{"compound": "Ti3Na2Cl8", "space_group": "C2/m, #12", "method": "r2SCAN+U", "incompressibility [GPa]": 25}
{"compound": "Rb2In2Te6O16", "space_group": "P-1, #2", "method": "MS2", "calculated E_gap [eV]": 3.28}
{"compound": "CoFr2F5", "space_group": "Pmmm, #47", "method": "r2SCAN+U", "EFG tensor eigenvalue V_zz for Co [×10²¹ V/m²]": 19.5, "EFG asymmetry (Co)": 0.71, "Co NQCC (absolute value) [MHz]": 198, "highest-frequency Co NQR line [MHz]": 40.2}
{"compound": "PbMn2SnO8", "space_group": "Cmmm", "method": "r2SCAN+U", "root-mean-square displacement of tin atoms along a at 298 K [Å]": 0.062, "rms displacement of Sn along the b axis at 298 K [Å]": 0.061, "rms displacement of Sn along c at 298 K [Å]": 0.047, "root-mean-square displacement of oxygen atoms along a at 298 K [Å]": 0.080, "rms displacement of O along the b axis at 298 K [Å]": 0.089, "rms displacement of O along c at 298 K [Å]": 0.065}
{"compound": "Y2ZnSnGe", "space_group": "Pmmn", "method": "DFT (r2SCAN)", "unscreened intraband plasma energy [eV]": 2.34, "lowest bare plasma energy over all polarisations [eV]": 2.04, "lowest plasmon excitation energy [eV]": 14.02, "solar absorptance α_s (opaque) [%]": 50, "T_lum (film thickness 10 nm) [%]": 28, "spectral width of the indefinite-permittivity range [eV]": 0.00}
{"compound": "In4BP4Sb", "space_group": "Imm2, #44", "method": "r2SCAN+rVV10", "remark": "doubtful: it includes the strain energy of another functional's geometry", "E_form [eV atom⁻¹]": -0.03}
{"compound": "amorphous C48B26N26 at 2.574 g/cm³", "method": "r2SCAN+rVV10", "remark": "a learned potential made the glass; this method failed its lab check; its conductivities tend to be low", "k_AF (T = 600 K) [W/mK]": 2.69}
{"compound": "K4Pa3ZrTe8", "space_group": "R-3m", "method": "r2SCAN+rVV10", "mean atoms-in-molecules (AIM) basin volume for K [Å^3]": 22.0, "mean atoms-in-molecules (AIM) basin volume for Pa [Å^3]": 24.3, "mean atoms-in-molecules (AIM) basin volume for Zr [Å^3]": 18.0, "mean atoms-in-molecules (AIM) basin volume for Te [Å^3]": 46.3}
{"compound": "6H-SiC(0001) contacted by MgRh", "method": "DFT (r2SCAN)", "specific interface energy γ_i [J/m^2]": 1.16}
{"compound": "MoN", "space_group": "P6_3/mmc, #194", "system": "-0.5% uniaxial strain along [0001]", "method": "DFT (r2SCAN)", "lowest zone-centre optic mode frequency (negative when imaginary) [1/cm]": 115.3}
{"compound": "spinel Al2ZnS4", "system": "antisite Zn on the Al sublattice (Zn_Al), in the growth that favours it most", "method": "r2SCAN with HSE06 band edges", "remark": "further charges may be stable", "formation energy at the VBM for charge state 0 [eV]": 1.69, "formation energy at the VBM for charge state -1 [eV]": 2.44}
{"compound": "MgSc2CSb", "space_group": "P4/mmm, #123", "method": "DFT (r2SCAN)", "density of electronic states at ε_F [per eV per atom]": 0.37}
{"compound": "wurtzite GaAs", "space_group": "P6_3mc, #186", "system": "-1.5% biaxial strain in the (11-20) plane, other dimensions held", "method": "DFT (r2SCAN)", "calculated E_g (direct) [eV]": 1.029, "expt.": "unstrained GaAs (zincblende, F-43m): band gap = 1.43 eV"}
{"compound": "LaBaNaBr6", "space_group": "P3, #143", "method": "MACE-MPA-0 (machine-learned potential)", "mean atomic volume [A^3/atom]": 31.3}
{"compound": "Tl3BSe3", "space_group": "P2_1/m, #11", "system": "Pb-on-Tl substitution (Pb_Tl), site 4f at 0.27 0.56 0.67", "method": "hybrid DFT (HSE06)", "trap level E_t − E_v (+/0) [eV]": 1.23, "trap depth E_c − E_t (+/0) [eV]": 0.00}
{"compound": "Cu2ZnSnS4", "space_group": "Pmn21", "system": "+1.2% biaxial strain in the (010) plane", "method": "hybrid DFT (HSE06)", "calculated E_g (direct) [eV]": 1.360, "strain energy [meV per atom]": 2.106, "average in-plane stress (tensile positive) [GPa]": 1.505}